Simulation summary

compound  space group  system  theory  remark  result  expt.
SrSiTeO6  P-6c2  keeping the BaSiTeO6 lattice  r2SCAN+D3(BJ)-ATM  without LO-TO splitting  highest zone-center phonon frequency 798 cm-1  -
YZnSbO  R-3m  -  DFT-PBEsol  -  density 6.308 g/cm³; mean distance to the nearest neighbour 2.384 Å; lattice constant a 4.046 Å; lattice constant c 32.54 Å; mean distance from the Sb site to its 4 nearest neighbours 2.622 Å  -
Rb3Sb2OCl10  I4/mmm  -  r2SCAN+rVV10  -  field gradient Vzz (Sb) -4.67 ×10²¹ V/m²; field gradient's asymmetry (Sb) 0.00; quadrupole coupling size (Sb) 61.3 MHz; highest NQR line (Sb) 18.4 MHz; field gradient Vzz (O) 18.3 ×10²¹ V/m²; field gradient's asymmetry (O) 0.00  -
Ni4HfMg3 (110)  P4/mmm  10.9 Å thick  DFT-HSE06  -  work function 4.02 eV  -
In5Hf4Mg  P4/mmm  -  DFT-r2SCAN  -  field gradient Vzz (Mg) 0.02 ×10²¹ V/m²  -
51R-SiC (01-12)  -  half a layer of Si2C2 termination above SiC (out of Si3C3), Si4C4 (out of Si5C5), Si3C2 (out of Si3C3) and Si2C2, from the bulk band edges  DFT-HSE06  -  surface electron affinity 3.29 eV  SiC (6H, P63mc): surface electron affinity 3.7 eV (300 K)
BaSnAs2O8 (100)  C2/m  O termination above O, from the bulk band edges  DFT-HSE06  -  surface ionization energy 9.94 eV  -
Pt2RuV  P4/mmm  -  DFT-r2SCAN  -  reflectance (450 nm) 71 %; reflectance (550 nm) 66 %; reflectance (633 nm) 67 %; reflectance (650 nm) 66 %  -
C2H8CaO6P2  C2/c  -  r2SCAN+rVV10  -  field gradient Vzz (Ca) 2.53 ×10²¹ V/m²; field gradient's asymmetry (Ca) 0.97; quadrupole coupling size (Ca) 2.50 MHz; highest NQR line (Ca) 0.481 MHz; field gradient Vzz (C) 0.22 ×10²¹ V/m²; field gradient's asymmetry (C) 0.86  -
Fe2Al  Cmcm  -  DFT-r2SCAN  -  permittivity at 633 nm (ε1) -3.5; permittivity at 633 nm (ε2) 13  -
In2AsN  P4/mmm  at 6 GPa  DFT-r2SCAN  -  density of states within about 0.2 eV of the Fermi level 0.374 states/eV per atom; mean Fermi velocity 5.329 10⁵ m/s  -
Y5Rh2  C2/c  -  DFT-r2SCAN  -  states at the Fermi level per eV per atom of its element (Y 4d) 1.18; states at the Fermi level per eV per atom of its element (Rh 4d) 0.25  -
CrPd5Se  P4/mmm  -  DFT-r2SCAN  -  bulk modulus 148 GPa  -
Pu3FeRb2O12  C2/m  -  DFT-r2SCAN  -  site moments (Fe) 3.70 μB  -
Cu4NbIn  F-43m  -  PET-OMat-S (machine-learned potential)  -  lowest optical phonon at the zone centre (negative if imaginary) 87.79 cm⁻¹  -
VSiO3  C2/c  (130) surface  r2SCAN+U  -  surface energy 1.47 J/m2  -